First-principles data

## half-Heusler SnPtZr
r²SCAN results
net magnetic moment μ: 0.00 μB per atom

## Ti5NbZn6 in Immm
r²SCAN results
net magnetic moment μ: 0.00 μB per atom

## Al2N in Pm
r²SCAN results
net magnetic moment μ: 0.00 μB per atom

## CeHg in Pm-3m, (110) surface, 8.0 Å film
DFT-LDA results
net magnetic moment μ: 0.58 μB per atom

## NaCl-type BiPu
r²SCAN results
remark: not the ground state
net magnetic moment μ: 2.52 μB per atom

## MoSnO₄ in I4₁md, no. 109
r2SCAN+U results
net magnetic moment μ: 0.33 μB per atom

## CuNi₂Co₃ in P4/mmm, no. 123
r²SCAN results
remark: the magnetic order is undecided
net magnetic moment μ: 1.12 μB per atom

## TiVMoCo in F-43m
r²SCAN results
net magnetic moment μ: 0.00 μB per atom

## 2H-NbSe₂ in P6₃/mmc, no. 194
rev-vdW-DF2 results
net magnetic moment μ: 0.00 μB per atom

## half-Heusler HfIrBi in F-43m
r2SCAN+rVV10 results
net magnetic moment μ: 0.00 μB per atom

## MnSn3(PO4)4 in Pm
r2SCAN+U results
net magnetic moment μ: 0.00 μB per atom

## NiPd in Pm3̄m, no. 221
r2SCAN+SOC results
net magnetic moment μ: 0.56 μB per atom

## InEuF₆ in Fm3̄m, no. 225
r²SCAN results
net magnetic moment μ: 0.75 μB per atom

## MgCe₂K₃S₆ in C2/m, no. 12
r2SCAN+rVV10 results
net magnetic moment μ: 0.00 μB per atom

## MnNiS2O8 in P-3m1
PBEsol+U results
net magnetic moment μ: 0.58 μB per atom

## Pd3Ni13 in P-6m2
SOGGA results
net magnetic moment μ: 0.57 μB per atom

## stibivanite-2M (Sb₂VO₅), spins alternating (001) planes
GGA-PBEsol results
net magnetic moment μ: 0.00 μB per atom

## Ni₇CoSi₂ in I4/mmm, no. 139
r²SCAN results
remark: not the ground state
net magnetic moment μ: 0.35 μB per atom

## FeCoB2 in P21/m
r²SCAN results
net magnetic moment μ: 0.00 μB per atom

## Ba2Sr2NiCrOs2O12 in R-3m
r²SCAN results
net magnetic moment μ: 0.20 μB per atom

## GaNiIrFe in F4̄3m, no. 216
HSE results
net magnetic moment μ: 1.38 μB per atom

## Mo₂AlFe₅O₁₂ in R3, no. 146
r2SCAN+U results
net magnetic moment μ: 0.00 μB per atom

## AuCo₄Cu₅Ca₂Ge₄O₂₄ in P222, no. 16
HSE results
net magnetic moment μ: 0.05 μB per atom

## CoGe in R3̄m, no. 166
DFT-LDA results
net magnetic moment μ: 0.31 μB per atom